First-principles data

Crystal & Symmetry & Functional & Result & experiment \\
\hline
Np2 Se5 & P4$_{2}$/nmc & r²SCAN & energy above hull 13 meV/atom; cohesive energy 4.49 eV/atom; states at Fermi level 0.67 per eV per atom; unenhanced Sommerfeld coefficient 11.06 mJ/(mol K²); density 8.77 g/cm³; formation energy with spin-orbit coupling -1.404 eV/atom & - \\
Al8 Ca3 & Immm & r²SCAN & energy above hull 45 meV/atom; cohesive energy 3.43 eV/atom; states at Fermi level 0.35 per eV per atom; unenhanced Sommerfeld coefficient 9.1 mJ/(mol K²); density 2.25 g/cm³ & - \\
Mg14MnBi & Amm2 & r²SCAN & energy above hull 62 meV/atom; cohesive energy 1.83 eV/atom; states at Fermi level 0.37 per eV per atom; unenhanced Sommerfeld coefficient 14.1 mJ/(mol K²); density 2.79 g/cm³; formation energy with spin-orbit coupling 0.016 eV/atom & - \\
Na4Al3Si3O12Cl & P-43n & r²SCAN & isochoric heat capacity (50 K) 67 J/(mol K); isochoric heat capacity (100 K) 175 J/(mol K); isochoric heat capacity (200 K) 310 J/(mol K); isochoric heat capacity (298 K) 393 J/(mol K); isochoric heat capacity (600 K) 506 J/(mol K); isochoric heat capacity (1000 K) 545 J/(mol K) & heat capacity = 806.87 J/(mol K) for Na8Al6Si6O24Cl2 (sodalite, 298.15 K) \\